ScCu<sub>3</sub>In<sub>2</sub>O<sub>6</sub> (C2/m)
functional: MACE-MPA-0 (machine-learned potential)
cell volume V (Z = 2): 336.8 Å³
volume per atom: 14.03 Å³

CSn<sub>2</sub>N<sub>4</sub> (Pm)
functional: PET-OMat-S (machine-learned potential)
unit cell volume (Z = 2): 182.7 Å³

MgCd2Se2S (P21)
functional: MACE-MPA-0 (machine-learned potential)
unit cell volume: 333.8 Å³
number of formula units Z: 2

AuZn (I41/amd)
functional: DFT (LDA)
conventional cell volume (8 atoms): 119.8 Å³

ScIn2Al2N5 (R3m)
functional: SevenNet-l3i5 (machine-learned potential)
cell volume (hexagonal axes, 30 atoms): 406.0 Å³
volume per atom: 13.53 Å³

Sr<sub>5</sub>P<sub>2</sub>O<sub>2</sub> (P4/mmm)
functional: DFT (r2SCAN)
volume of the conventional unit cell: 231.2 Å³
number of atoms in the cell: 9

Na<sub>2</sub>Sr<sub>2</sub>(O<sub>2</sub>)<sub>3</sub> (I2<sub>1</sub>3)
functional: DFT (r2SCAN)
cell volume V: 534.0 Å³
number of atoms in the cell: 40

ZnGaON (P3m1)
functional: hybrid DFT (HSE06)
cell volume: 93.12 Å³
number of atoms in the cell: 8

NaYF<sub>4</sub> (sodium yttrium fluoride) (P4/mmm)
functional: DFT (r2SCAN)
unit cell volume (Z = 1): 78.24 Å³

Ir<sub>2</sub>PdZn<sub>8</sub> (Cmmm)
functional: DFT (r2SCAN)
volume of the conventional unit cell: 326.3 Å³
number of formula units Z: 2
volume per atom: 14.83 Å³

Mg<sub>2</sub>SnS<sub>2</sub>Te (I4/mmm)
functional: PET-MAD-S 1.6 (machine-learned potential)
cell volume V (Z = 2): 282.9 Å³
volume per atom: 23.57 Å³

Ca2LaH2F5 (Imm2)
functional: DFT (r2SCAN)
cell volume V (Z = 2): 254.8 Å³